Formula & Symmetry & Functional & Cell volume [Å³] & Number of formula units Z \\
\hline
Sn$_{2}$SiGeO$_{8}$ & Immm & GGA-PBEsol & 248.8 & 2 \\